cubic TaCu3 intermetallic in Pm-3m, No. 221
functional: OFR2
volume of the unit cell: 53.33 Å³
number of formula units Z: 1

Li2Sb in Pmmn
functional: PBEsol
unit cell volume (6 atoms): 113.9 Å³

orthorhombic FeRh2Pt intermetallic in Pmm2, No. 25
functional: r²SCAN
cell volume V: 55.60 Å³
number of formula units Z: 1

orthorhombic nickel tin antimonide (NiSn4Sb5) in Fmmm, No. 69
functional: r²SCAN
cell volume: 1075 Å³
number of formula units Z: 4

monoclinic Al5As5PSb in Cm, No. 8
functional: PBEsol
cell volume (Z = 2): 562.0 Å³

trigonal AlAsGaSb in P3m1, No. 156
functional: PBEsol
unit cell volume: 103.9 Å³
number of formula units Z: 1

In2Au4SbAs in I4/mmm
functional: PBEsol
volume of the unit cell (16 atoms): 344.2 Å³

rhombohedral AsGa3Se3Te3 in R3m, No. 160
functional: LDA
conventional cell volume (hexagonal axes): 704.2 Å³
number of atoms in the cell: 30

Al2SeS in P3m1
functional: PBE+D3(BJ)
volume of the unit cell: 367.1 Å³
number of formula units Z: 4
volume per atom: 22.95 Å³

cubic TaAlRu4 intermetallic in F-43m, No. 216
functional: MACE-MPA-0 (machine-learned potential)
unit cell volume: 365.4 Å³
number of atoms in the cell: 24
volume per atom: 15.23 Å³

tetragonal sodium cadmium indium telluride (NaCd2InTe4) in I-42m, No. 121
functional: r²SCAN+rVV10
unit cell volume (16 atoms): 576.8 Å³

trigonal magnesium zinc oxide (Mg2ZnO3) in P-3m1, No. 164
functional: r²SCAN
volume of the unit cell: 133.1 Å³
number of formula units Z: 2